Computed values

compound, symmetry, case, lab value, theory, remark, result
NbO, "P4/nmm, no. 129", -, -, PBEsol, -, lowest optical-branch frequency at the BZ center (negative for an imaginary mode) -211.3 cm-1
ordered Mg₀.₇₅Zn₀.₂₅Te, "P4̄3m, no. 215", -, -, r2SCAN, -, lowest optical-branch frequency at the BZ center (negative for an imaginary mode) 57.89 cm-1; average ε_∞ 5.566; long-wavelength index of refraction (isotropic average) 2.359; double refraction (n_e − n_o) 0.000
Ti3Co2Ag3, P-62m, on the lattice of Ti3Co2Cu3, -, PET-OMat-S (machine-learned potential), -, lowest optical-branch frequency at the BZ center (negative for an imaginary mode) 80.41 cm-1
NbTa₂Mo, "Fm3̄m, no. 225", -, -, rev-vdW-DF2, -, lowest optical-branch frequency at the BZ center (negative for an imaginary mode) 150.5 cm-1
SnPbGe2, P3m1, -, -, r2SCAN, -, lowest optical-branch frequency at the BZ center (negative for an imaginary mode) 23.62 cm-1
NaAuPbSe₂, "P2/c, no. 13", -, -, r2SCAN, -, lowest optical-branch frequency at the BZ center (negative for an imaginary mode) 38.73 cm-1; average ε_∞ 7.670; long-wavelength index of refraction (isotropic average) 2.769
ScTaO₄, "C2/c, no. 15", -, -, HSE06, -, lowest optical-branch frequency at the BZ center (negative for an imaginary mode) 103.0 cm-1
LaAu₂Cu₂, "I4/mmm, no. 139", -, -, PET-OMat-S (machine-learned potential), -, lowest optical-branch frequency at the BZ center (negative for an imaginary mode) 41.82 cm-1
Rh₅Cu, "P4/mmm, no. 123", under an applied pressure of 4 GPa, -, HSE06, -, lowest optical-branch frequency at the BZ center (negative for an imaginary mode) 92.19 cm-1
CdSiBr₆, "R3̄, no. 148", -, -, PET-MAD-S 1.6+D3(BJ) (machine-learned potential), -, lowest optical-branch frequency at the BZ center (negative for an imaginary mode) 52.15 cm-1
scheelite-type BaWO4, I41/a, at 6 GPa, "BaWO4 (tetragonal, I41/a) at ambient pressure: refractive index = 1.84 (at 1064 nm)", r2SCAN, -, lowest optical-branch frequency at the BZ center (negative for an imaginary mode) 57.88 cm-1; average ε_∞ 3.472; long-wavelength index of refraction (isotropic average) 1.863; double refraction (n_e − n_o) 0.005
Rh₂ZnAl, "P4/mmm, no. 123", -, -, HSE06, -, lowest optical-branch frequency at the BZ center (negative for an imaginary mode) 140.6 cm-1
D0a TiCu₃, -, "[010] axis strained by -3%, remaining dimensions unchanged", -, PBEsol, -, lowest optical-branch frequency at the BZ center (negative for an imaginary mode) 119.4 cm-1
Ag₂TeI₄, "I4/m, no. 87", "biaxial ε_∥ = +0.8%, (100) plane", -, HSE06, -, lowest optical-branch frequency at the BZ center (negative for an imaginary mode) 30.39 cm-1
ordered Hg₀.₆Zn₀.₄Te, "I4̄m2, no. 119", -, -, r2SCAN, doubtful: two programs disagree under PBEsol, lowest optical-branch frequency at the BZ center (negative for an imaginary mode) 16.56 cm-1
Ga4AlN5, R3m, -, -, r2SCAN, -, lowest optical-branch frequency at the BZ center (negative for an imaginary mode) 91.65 cm-1
GeS2, P3121, -, -, PBEsol, -, lowest optical-branch frequency at the BZ center (negative for an imaginary mode) 49.97 cm-1
ordered Hg₀.₂₅Zn₀.₇₅Te, "Amm2, no. 38", -, -, r2SCAN, -, lowest optical-branch frequency at the BZ center (negative for an imaginary mode) 22.80 cm-1; directionally averaged lattice thermal conductivity κ_L at 300 K 3.004 W/m·K; directionally averaged lattice thermal conductivity at 300 K without isotope scattering 3.061 W/m·K
LaTaO4, Cmc21, -3% biaxial strain in the (100) plane, -, PET-MAD-S 1.6 (machine-learned potential), -, lowest optical-branch frequency at the BZ center (negative for an imaginary mode) -54.28 cm-1
Pd5Zn4Al, P4/mmm, -, -, PBEsol, -, lowest optical-branch frequency at the BZ center (negative for an imaginary mode) 63.04 cm-1
Bi₂O₂Te, "I4/mmm, no. 139", "ε_biax = +1.6% in the (110) plane, all other strains zero", -, r2SCAN, -, lowest optical-branch frequency at the BZ center (negative for an imaginary mode) -37.37 cm-1
LiMn₃S₄F₂, "P3̄m1, no. 164", uniaxial strain ∥ [112̄0]: +1%, -, rVV10, -, lowest optical-branch frequency at the BZ center (negative for an imaginary mode) 29.21 cm-1
C11b Cr2Al, I4/mmm, -0.8% biaxial strain in the (110) plane, -, PBEsol, -, lowest optical-branch frequency at the BZ center (negative for an imaginary mode) 224.1 cm-1
Ca3Nb2O8, C2/m, -, -, r²SCAN+D3(BJ)-ATM, -, lowest optical-branch frequency at the BZ center (negative for an imaginary mode) 38.65 cm-1; average ε_∞ 3.485; long-wavelength index of refraction (isotropic average) 1.867
Au₃Rh, "Pm3̄m, no. 221", -, -, PET-OMat-S (machine-learned potential), -, lowest optical-branch frequency at the BZ center (negative for an imaginary mode) 86.96 cm-1
Sr₄In₆O₁₂Te, "I4̄3m, no. 217", -, -, LC-ωPBE, -, lowest optical-branch frequency at the BZ center (negative for an imaginary mode) 38.15 cm-1
CsSnPBr₆, "P312, no. 149", -, -, PBEsol, -, lowest optical-branch frequency at the BZ center (negative for an imaginary mode) -48.28 cm-1
Cu₂HgSnS₄, "I4̄2m, no. 121", "[100] axis strained by -2.4%, remaining dimensions unchanged", -, PBEsol, -, lowest optical-branch frequency at the BZ center (negative for an imaginary mode) 41.50 cm-1
K₄WO₅, "I4, no. 79", -, -, SevenNet-l3i5 (machine-learned potential), -, lowest optical-branch frequency at the BZ center (negative for an imaginary mode) 51.93 cm-1
Pb₂CdSnTe₄, "P4mm, no. 99", "ε_biax = -2.4% in the (110) plane, all other strains zero", -, PBEsol, -, lowest optical-branch frequency at the BZ center (negative for an imaginary mode) -30.28 cm-1
Pb₃CaTe₄, "Cmmm, no. 65", -, -, GFN1-xTB (tight binding), -, lowest optical-branch frequency at the BZ center (negative for an imaginary mode) 26.80 cm-1
CaClI, "C2/m, no. 12", -, -, HSE06+D3, -, lowest optical-branch frequency at the BZ center (negative for an imaginary mode) 43.70 cm-1